Q: What does SevenNet-l3i5 (machine-learned potential) give for monoclinic SnHgPb2Te4 (P2/m)?
A: The cell volume (8 atoms) is 265.4 Å³.

Q: What does DFT-r2SCAN give for tetragonal Hf3Mg (I4/mmm)?
A: The cell volume is 173.1 Å³ and the number of formula units Z is 2.